First-principles data

LiWCl₆ (lithium tungsten chloride) (space group P1, triclinic) by r2SCAN+U+rVV10 => hole effective mass parallel to the layers 11 m0, valence-band density-of-states effective mass 5.6 m0, effective valence band density of states (300 K) 3.3e+20 cm⁻³, energy separation to the next valence band of the same spin 0.02 eV, splitting between the highest spin-up and highest spin-down valence states 0.12 eV